| Formula | Symmetry | Case | Theory | Remark | Result | measured |
|---|---|---|---|---|---|---|
| Rh2Co3Ni | C2/m | +1% uniaxial strain along [001] | r2SCAN meta-GGA | - | maximum distance from Rh to its first-shell neighbors 2.685 angstrom; strain averaged over the two transverse directions -0.336 % | - |
| rhombohedral GaLaO$_3$ | - | Mg$_{La}$ defect, in the growth regime where the defect forms most readily | r²SCAN with HSE06 band edges | further charges may be stable | formation energy E$_f$ of the defect with charge +1 for a Fermi level at the top of the valence band 2.27 eV; formation energy E$_f$ of the defect with charge -1 for a Fermi level at the top of the valence band 4.02 eV | - |
| tetragonal NaCeO$_2$ (sodium cerium oxide) | I4$_1$/amd | - | r²SCAN+U | - | effective mass of electrons 0.47 m_e | - |
| melt-quenched amorphous (Bi$_2$O$_3$)$_{0.279}$(Al$_2$O$_3$)$_{0.15}$(WO$_3$)$_{0.143}$(TeO$_2$)$_{0.429}$ | - | - | r²SCAN+rVV10 | a learned potential made the glass | harmonic vibrational heat capacity per unit mass at 100 K 0.156 J/(g K); harmonic vibrational heat capacity per unit mass at 150 K 0.212 J/(g K); harmonic vibrational heat capacity per unit mass at 200 K 0.255 J/(g K); harmonic vibrational heat capacity per unit mass at 250 K 0.287 J/(g K); harmonic vibrational heat capacity per unit mass at 300 K 0.312 J/(g K); harmonic vibrational heat capacity per unit mass at 400 K 0.344 J/(g K) | - |
| 1T-S$_2$Zr | - | V$_{Zr}$ defect | r²SCAN+rVV10 with HSE06 band edges | further charges may be stable | luminescence band width at 300 K for capture of an electron by the defect with charge -1 0.31 eV | - |
| tetragonal La$_2$CoZnSb (lanthanum cobalt zinc antimonide) | P4/mmm | - | r²SCAN+rVV10 | - | imaginary part of the interband dielectric function at 0.5 eV 21; imaginary part of the interband dielectric function at 0.75 eV 30; imaginary part of the interband dielectric function at 1 eV 33; imaginary part of the interband dielectric function at 1.25 eV 23; imaginary part of the interband dielectric function at 1.5 eV 20; imaginary part of the interband dielectric function at 2 eV 17 | - |
| rhombohedral La$_2$NiHfO$_6$ (lanthanum nickel hafnium oxide) | R-3 | - | DFT (PBEsol) | not the ground state | total magnetic moment per atom 0.20 μB/atom | - |
| trigonal Ge$_3$Se$_2$Te | P3m1 | V$_{Te}$ defect, in the growth regime where the defect forms most readily | r²SCAN+rVV10 with HSE06 band edges | further charges may be stable | formation energy E$_f$ of the defect with charge +2 for a Fermi level at the top of the valence band 1.87 eV; formation energy E$_f$ of the defect with charge 0 for a Fermi level at the top of the valence band 1.45 eV; formation energy E$_f$ of the defect with charge -1 for a Fermi level at the top of the valence band 1.45 eV; formation energy E$_f$ of the defect with charge -2 for a Fermi level at the top of the valence band 1.45 eV | - |
| trigonal Ga$_2$V$_2$S$_5$ (gallium vanadium sulfide) | P-3m1 | start: r²SCAN | spin-polarised G0W0 from r²SCAN | - | energy of the lowest unoccupied d state above the CBM (G0W0 from r2SCAN) 1.31 eV | - |
| orthorhombic Y$_3$AlSe$_6$ (yttrium aluminum selenide) | Cmc2$_1$ | - | r²SCAN+rVV10 and r²SCAN | - | stiffness coefficient c$_{11}$ 124 GPa; stiffness coefficient c$_{12}$ 34.0 GPa; stiffness coefficient c$_{13}$ 37.7 GPa; stiffness coefficient c$_{22}$ 102 GPa; stiffness coefficient c$_{23}$ 29.9 GPa; stiffness coefficient c$_{33}$ 119 GPa | - |
| 3R-InSe | - | - | HSE06+D3(BJ) | - | calculated electronic band gap 1.15 eV | band gap 1.32 eV (rhombohedral, indirect) |
| tetragonal intermetallic Zr$_5$NbZn$_4$ | P4/mmm | - | r2SCAN meta-GGA | - | electric field gradient V$_{zz}$ at Nb 6.63 ×10²¹ V/m²; Nb-site field-gradient asymmetry parameter 0.00; magnitude of e²qQ/h at the Nb site 51.3 MHz; Nb NQR frequency ν$_{NQR}$ (highest line) 8.55 MHz | - |
| orthorhombic intermetallic Hf$_2$Zr$_3$Zn$_3$ | Immm | - | r2SCAN meta-GGA | - | R(450 nm) 53 %; R(550 nm) 54 %; R(633 nm) 55 %; R(650 nm) 55 % | - |
| tetragonal ScCo$_2$IrB (scandium cobalt iridium boride) | P4/mmm | - | r2SCAN meta-GGA | - | electric field gradient V$_{zz}$ at Sc 2.61 ×10²¹ V/m²; Sc-site field-gradient asymmetry parameter 0.00; magnitude of e²qQ/h at the Sc site 13.9 MHz; Sc NQR frequency ν$_{NQR}$ (highest line) 2.98 MHz; electric field gradient V$_{zz}$ at Co -5.40 ×10²¹ V/m² | - |
| Ca3Al2P4 | C2/c | interstitial H | r²SCAN+rVV10, against HSE06's band edges | - | ionisation energy of the defect's deepest level with respect to the closer band edge 0.78 eV; depth of the donor charge transition level from the CBM 1.12 eV; acceptor ionization energy ΔE$_A$ from the valence band edge 0.78 eV; ΔE$_{form}$(H_i, q = +1) at the VBM 0.61 eV | - |
| trigonal Ge$_2$O$_6$Zr | P-31m | evaluated at temperature T = 600 K | r2SCAN meta-GGA | - | lattice thermal conductivity κ$_L$ 8.1 W/m·K; lattice thermal conductivity κ$_{pure}$ of isotopically pure material 8.2 W/m·K; lattice thermal conductivity at a crystallite size of 100 nm 6.1 W/m·K; lattice thermal diffusivity α$_L$ 2.3 mm²/s; volumetric heat capacity at constant volume 3.60 MJ/(m³ K); heat-capacity-weighted mean anharmonic linewidth relative to frequency (%) 2.8 | - |
| tetragonal MgBeSe$_2$ (magnesium beryllium selenide) | I-42d | V$_{Se}$ defect, in the growth regime where the defect forms most readily | r²SCAN with HSE06 band edges | further charges may be stable | formation energy E$_f$ of the defect with charge +2 for a Fermi level at the top of the valence band -1.11 eV; formation energy E$_f$ of the defect with charge +1 for a Fermi level at the top of the valence band 0.66 eV; formation energy E$_f$ of the defect with charge 0 for a Fermi level at the top of the valence band 2.70 eV; formation energy E$_f$ of the defect with charge -1 for a Fermi level at the top of the valence band 6.33 eV; formation energy E$_f$ of the defect with charge -2 for a Fermi level at the top of the valence band 9.96 eV; formation energy E$_f$ of the defect with charge -3 for a Fermi level at the top of the valence band 14.56 eV | - |
| In14Ge6SeS28 | P-1 | - | r2SCAN meta-GGA | - | volume per atom 23.1 Å^3/atom | - |
| cubic GeO$_6$Sr$_2$Ti | Fm-3m | - | r2SCAN meta-GGA | doubtful | hole eff. mass (directional harmonic avg.) 1.097 m_e | - |
| tetragonal CaGeRu$_2$Si | I4mm | - | HSE06 hybrid DFT | - | volume per atom 17.3 Å^3/atom | - |
| Y5Rh2Te | I4/mcm | - | r2SCAN meta-GGA | - | average Y Bader charge 1.39 e; average Rh Bader charge -2.51 e; average Te Bader charge -1.80 e | - |
| monoclinic Ba$_2$CCl$_2$N$_2$ | C2/m | - | r²SCAN+rVV10 | - | splitting of the top two valence bands 0.00 eV | - |
| zinc-blende SZn | F-43m | (V$_{Zn}$ + H$_{i}$) complex | HSE06 hybrid DFT | - | pair binding energy for Fermi energy at mid-gap (isolated defects minus complex) 2.28 eV; pair binding energy for Fermi energy at the conduction band edge (isolated defects minus complex) -0.06 eV; pair binding energy for neutral defects (isolated defects minus complex) 3.53 eV | - |
| hexagonal Hf$_3$FeAl$_3$Ge$_2$ (hafnium iron aluminum germanide) | P-62m | - | r2SCAN meta-GGA | - | number of 5d electrons per hafnium atom in filled states 3.2; normalized first moment of the occupied Hf 5d projected density of states about E$_F$ -2.92 eV; number of 3d electrons per iron atom in filled states 7.0; normalized first moment of the occupied Fe 3d projected density of states about E$_F$ -2.01 eV; number of 3p electrons per aluminum atom in filled states 2.2; normalized first moment of the occupied Al 3p projected density of states about E$_F$ -4.32 eV | - |